Simulation summary

Within r2SCAN meta-GGA, hexagonal YRh2Sn [P63/mmc, hexagonal] is found to have a cell volume V (Z = 2) of 154.8 Å³.
TaNiB [Cmcm] was studied in r2SCAN meta-GGA, where its cell volume V equals 132.1 Å³ and its number of formula units Z equals 4.
monoclinic Cd2PCl2 [C2/m, monoclinic] was studied in MS0, where its volume of the conventional unit cell equals 498.0 Å³ and its number of atoms in the cell equals 20.
UNi5 [F-43m] was studied in B3LYP+SOC, where its unit cell volume (Z = 4) equals 313.4 Å³.
rhombohedral VPbO2 [R-3m, rhombohedral] was studied in HISS, where its volume of the conventional unit cell (hexagonal axes, Z = 3) equals 171.4 Å³.
Within r2SCAN meta-GGA, tetragonal V4S9Br4 [P4/nmm, tetragonal] is found to have a unit cell volume of 887.1 Å³ and a number of atoms in the cell of 34.
Within r2SCAN meta-GGA, orthorhombic Th4Rh4PbSn [Pmmm, orthorhombic] is found to have a volume of the unit cell of 239.9 Å³ and a number of formula units Z of 1.
stannite CuZn2InS4 [I-42m] was studied in PET-OMAD-S (machine-learned potential), where its cell volume (16 atoms) equals 319.5 Å³ and its volume per atom equals 19.97 Å³.
trigonal In3PAsSb [P3m1, trigonal] was studied in HISS, where its unit-cell volume equals 347.0 Å³, its number of atoms in the cell equals 12 and its volume per atom equals 28.91 Å³.
Within HSE06+D3, CuGeAsS [R3m] is found to have a cell volume V (hexagonal axes, Z = 3) of 233.2 Å³.
Within GGA-PBE, monoclinic YAlSi2O7 [C2/m, monoclinic] is found to have a volume of the unit cell (44 atoms) of 495.4 Å³.
TiW4 [P-1] was studied in HSE06 hybrid DFT, where its volume of the unit cell equals 78.95 Å³, its number of formula units Z equals 1 and its volume per atom equals 15.79 Å³.
Within GGA-PBEsol, EuPd2Si2 [P4/nmm] is found to have a cell volume of 173.7 Å³ and a number of formula units Z of 2.
tetragonal Rh3CuNi4 [P4/mmm, tetragonal] was studied in rev-vdW-DF2, where its volume of the unit cell equals 96.05 Å³, its number of atoms in the cell equals 8 and its volume per atom equals 12.01 Å³.
Sr2NiTeO6 [I4/m] was studied in PBE+U, where its conventional cell volume (20 atoms) equals 256.6 Å³.
Within r2SCAN meta-GGA, La3Pd8Ga3 [C2/m] is found to have a volume of the unit cell of 538.4 Å³ and a number of atoms in the cell of 28.
rhombohedral Tb7MnBr12 [R-3, rhombohedral] was studied in r2SCAN+rVV10, where its unit cell volume (hexagonal axes) equals 1844 Å³ and its number of formula units Z equals 3.
tetragonal Ni2AuIn [I-4m2, tetragonal] was studied in r2SCAN meta-GGA, where its cell volume V (Z = 2) equals 115.6 Å³ and its volume per atom equals 14.45 Å³.
Within DFT-LDA, hexagonal argentous oxide is found to have a cell volume V (Z = 1) of 39.47 Å³.
monoclinic FeNiO2 [C2/m, monoclinic] was studied in GGA-PBEsol, where its unit-cell volume (Z = 2) equals 72.60 Å³ and its volume per atom equals 9.075 Å³.
Within DFT-LDA, monoclinic SnSeS [P2/m, monoclinic] is found to have a unit cell volume (6 atoms) of 142.3 Å³.
orthorhombic Ca4Bi2PN [Amm2, orthorhombic] was studied in GGA-PBEsol, where its unit cell volume equals 412.5 Å³ and its number of atoms in the cell equals 16.
Within PET-OMat-S (machine-learned potential), CaC2 [P42/mnm] is found to have a unit-cell volume of 104.2 Å³, a number of atoms in the cell of 6 and a volume per atom of 17.36 Å³.
Within r2SCAN+rVV10+SOC, monoclinic Ca2Ge4AsP3 [Pm, monoclinic] is found to have a unit cell volume of 208.5 Å³, a number of formula units Z of 1 and a volume per atom of 20.85 Å³.